First-principles data

CsNpTaO6 (Imma)
functional: DFT-r2SCAN
energy above hull: 0.0 meV/atom
cohesive energy: 6.32 eV/atom
density: 6.94 g/cm³
formation energy with spin-orbit coupling: -3.010 eV/atom

C16H14IN5 (P21)
functional: r2SCAN+rVV10
energy above hull: 271 meV/atom
cohesive energy: 4.99 eV/atom
density: 1.76 g/cm³
formation energy with spin-orbit coupling: 0.050 eV/atom

C12H12Br2CdN2O2 (P-1)
functional: r2SCAN+rVV10
energy above hull: 217 meV/atom
cohesive energy: 4.75 eV/atom
density: 2.59 g/cm³

Fr2LiMoI6 (Fm-3m)
functional: r2SCAN+U+rVV10
energy above hull: 22 meV/atom
density: 5.52 g/cm³
formation energy with spin-orbit coupling: -1.158 eV/atom

Cs4La3PuS8 (R-3m)
functional: r2SCAN+rVV10
energy above hull: 4 meV/atom
cohesive energy: 4.89 eV/atom
density: 4.73 g/cm³
formation energy with spin-orbit coupling: -2.127 eV/atom

CuFeAlO4 (P4122)
functional: r2SCAN+U
energy above hull: 70 meV/atom
density: 5.01 g/cm³

Ra2SiSe2S2 (P21/m)
functional: r2SCAN+rVV10
energy above hull: 0.0 meV/atom
cohesive energy: 4.59 eV/atom
density: 5.53 g/cm³
formation energy with spin-orbit coupling: -1.774 eV/atom

LaAgSe2 (P21/c)
functional: r2SCAN+rVV10
energy above hull: 0.0 meV/atom
cohesive energy: 4.73 eV/atom
density: 6.74 g/cm³

C3H7NO (P-1)
functional: r2SCAN+rVV10
energy above hull: 136 meV/atom
cohesive energy: 4.24 eV/atom
density: 1.28 g/cm³

KCaDyCl6 (P-31c)
functional: r2SCAN+rVV10
remark: 4f levels left out
energy above hull: 23 meV/atom
density: 2.76 g/cm³

C36H38N4O2 (C2)
functional: r2SCAN+rVV10
energy above hull: 158 meV/atom
cohesive energy: 4.98 eV/atom
density: 1.30 g/cm³

Ag2CuTaTe4 (P-42m)
functional: r2SCAN+rVV10
energy above hull: 0.0 meV/atom
cohesive energy: 3.85 eV/atom
density: 6.79 g/cm³
formation energy with spin-orbit coupling: -0.242 eV/atom

LuNpO4 (R-3m)
functional: DFT-r2SCAN
energy above hull: 33 meV/atom
cohesive energy: 6.94 eV/atom
density: 10.66 g/cm³
formation energy with spin-orbit coupling: -3.612 eV/atom

ZrVO4F (C2/m)
functional: DFT-r2SCAN
energy above hull: 0.0 meV/atom
cohesive energy: 6.42 eV/atom
density: 3.97 g/cm³

RbAgTeCl6 (P312)
functional: r2SCAN+rVV10
energy above hull: 55 meV/atom
cohesive energy: 2.69 eV/atom
density: 3.11 g/cm³
formation energy with spin-orbit coupling: -1.089 eV/atom

Cs3Pd2Cl7 (I4/mmm)
functional: r2SCAN+rVV10
energy above hull: 0.0 meV/atom
cohesive energy: 3.29 eV/atom
density: 4.26 g/cm³